Calculated properties

[r2SCAN+rVV10] Cl12OsSe2 (Fdd2): paramagnetic Curie temperature θp = -6.4 K
[HSE06+BSE] F6LiPRb2 (Fm-3m): Eb^exc of the direct-exciton ground state = 1.334 eV, energy of the lowest optically active exciton = 4.316 eV, real part of the complex refractive index at 589 nm with excitonic effects = 1.746
[DFT-r2SCAN] Mg2Ga3Al3 (Pmmm): Fermi-level DOS projected onto Ga 4s orbitals (per eV per Ga atom) = 0.11, Fermi-level DOS projected onto Ga 4p orbitals (per eV per Ga atom) = 0.30, Fermi-level DOS projected onto Al 3p orbitals (per eV per Al atom) = 0.26
[DFT-r2SCAN] AgMg8Pd2 (C2/m): abs. cross section per particle volume (small sphere in water, 400–700 nm) = 15 μm²/μm³, abs. cross section per particle volume (small sphere in water, 700–1350 nm) = 4.4 μm²/μm³
[DFT-r2SCAN] Ag6Ca2Sn (C2/m): interband contribution to ε2 at 3 eV = 5.5, interband contribution to ε2 at 5 eV = 4.5
[r2SCAN+rVV10 and r2SCAN] AlGaMgSeTe3 (P1): frequency ω of the strongest infrared-active mode = 268 cm^-1, band strength A of the most intense IR absorption = 310 km/mol, sum of IR intensities = 1828 km/mol, maximum polar-mode LO frequency ωLO = 357 cm^-1
[DFT-r2SCAN] LaPt2Sc (Amm2): unscreened free-carrier plasma energy ħω_p = 4.03 eV, lowest unscreened intraband plasma energy over electric-field directions = 2.81 eV, lowest plasmon energy = 12.15 eV, solar absorptance at zero transmittance = 47 %, visible light transmittance of a 10 nm film = 28 %, width of the photon-energy range with hyperbolic dispersion = 0.00 eV
[r2SCAN+U] BaCoO5Sm2 (Immm): bulk modulus B0 = 136 GPa
[PET-OMat-S (machine-learned potential)] ordered Ba0.5Sr0.5Zn2 (P6/mmm): lowest Γ-point phonon frequency excluding acoustic modes (imaginary reported as negative) = 54.09 cm^-1
[DFT-r2SCAN] As2BaO8Si (C2/m): C44 = 48.2 GPa, C55 = 49.6 GPa, C66 = 56.3 GPa, C15 = -22.0 GPa, C25 = -13.0 GPa, C35 = -17.0 GPa
[DFT-r2SCAN] CsK2O8P2Sc (P-3m1): electron DOS effective mass = 1.7 mₑ, electron effective density of states (Nc) at 300 K = 5.4e+19 per cm³, energy separation to the next conduction band = 0.20 eV, mh* = 3.9 mₑ, DOS effective mass m*_DOS (holes) = 8.7 mₑ, effective density of states in the valence band at 300 K = 6.5e+20 per cm³
[r2SCAN+rVV10] Te3Y (Cmcm): calculated band gap of the monolayer = 0.00 eV
[DFT-r2SCAN] LaN3V (P1): high-frequency relative permittivity = 10.4, ε_ion = 16.8, index of refraction = 3.22, optical birefringence = 0.442, below-bandgap Fresnel reflectance = 0.277, optical polarizability = 11.6 Å³ per formula unit
[DFT-r2SCAN] CCe2ClN3 (Cmmm): effective density of states in the valence band at 300 K = 6e+20 per cm³, spacing between the uppermost valence band and the next one of like spin = 0.03 eV, absolute energy difference between the majority- and minority-spin VBMs = 1.96 eV
[DFT-r2SCAN] MoPZr (P4/nmm): bulk modulus B0 = 157 GPa
[r2SCAN+rVV10] Ca3Ni2Sn7 (Cmmm): ωp,mid/ωp,max (principal values) = 0.96, solar-weighted absorptance of a planar surface = 38 %, luminous transmittance in daylight (10 nm film) = 27 %, −ε1/ε2 at 1064 nm = 0.47, spectral reflectance at 1064 nm = 69 %, ΔR between polarizations at 1064 nm = 3 points
[DFT-r2SCAN] CsH2Pd (Cmcm): average QTAIM atomic volume of Cs = 42.1 Å^3, average QTAIM atomic volume of Pd = 27.4 Å^3, average QTAIM atomic volume of H = 8.8 Å^3
[DFT-HSE06] Al2As5BGa2 (Cm): calculated maximum gap around the Fermi energy = 1.490 eV, calculated HOMO-LUMO energy gap ΔEHL = 1.490 eV
[DFT-r2SCAN] Ca3Sr2Zn2 (C2/m): calculated density = 2.77 g/cc
[DFT-r2SCAN] La6AlBi (P4/mmm): ΔHf = -0.4 eV/atom
[r2SCAN+U] Ag6CoF12 (P-1): magnetic moment on the cobalt atom = 3.07 μB
[r2SCAN+U] Y4NiMn3O12 (P-1): magnetic moment on the nickel atom = 1.66 μB
[DFT-r2SCAN] MgPt2Sb2Zr (I-42d), calculated at 600 K: a-axis lattice thermal conductivity = 3.9 W m-1 K-1, κL,b = 3.9 W m-1 K-1, κ_lat (c axis) = 3.9 W m-1 K-1
[DFT-r2SCAN] Co2Ge2Lu (I4/mmm), (103) surface plane, Co-terminated, with Ge beneath: mean in-plane tensile surface stress = 0.3 N/m
[r2SCAN+rVV10] CuRuBr6 (C2/m): nearest-neighbour bond length d(Cu–Br) = 2.42 angstrom, nearest-neighbour bond length d(Ru–Br) = 2.42 angstrom
[r2SCAN with HSE06 band edges] AgKO (I4/mmm), vacancy on the oxygen sublattice (remark: further charges may be stable): E(+/0) - E_VBM = 0.71 eV, E_CBM - E(+/0) = 2.23 eV
[DFT-r2SCAN] BaIrMgSi (P4/nmm): interband contribution to ε2 at 3 eV = 8.4, interband contribution to ε2 at 5 eV = 4.3
[RPA@r2SCAN] Ni3Rh2 (Immm) (remark: doubtful: it includes the strain energy of another functional's geometry): ΔHf = 0.1 eV/atom
[r2SCAN+rVV10] C14H18Ag2Br4N2 (P21/c): H 1s PDOS per atom integrated over occupied states = 0.7, hydrogen 1s band centre (filled states only, valence band top at zero) = -6.29 eV, Br 4p PDOS per atom integrated over occupied states = 5.6, bromine 4p band centre (filled states only, valence band top at zero) = -1.59 eV
[DFT-r2SCAN] Bi2OSe2 (P4/nmm), temperature: 300, carriers: electrons, doping: 19: fraction of electron scattering due to polar phonons in the pure crystal at 300 K = 92 %, polar optical phonon scattering rate of electrons in the pure crystal at 300 K = 57.4 per ps, deformation potential Ξ of the conduction band = 5.3 eV, electronic dielectric constant supplied to AMSET = 16.7
[r2SCAN+rVV10] Ag2BiSbSr2 (P-6m2): solar absorptance at zero transmittance = 56 %, visible light transmittance of a 10 nm film = 16 %, width of the photon-energy range with hyperbolic dispersion = 0.00 eV, ⟨ε2^inter⟩ (800–2500 nm) = 4.1
[DFT-r2SCAN] AuCa2ClO2 (R-3m): Au 5d PDOS per atom integrated over occupied states = 9.4, gold 5d band centre (filled states only, valence band top at zero) = -2.09 eV, O 2p PDOS per atom integrated over occupied states = 5.3, oxygen 2p band centre (filled states only, valence band top at zero) = -2.19 eV, Cl 3p PDOS per atom integrated over occupied states = 5.8, chlorine 3p band centre (filled states only, valence band top at zero) = -3.37 eV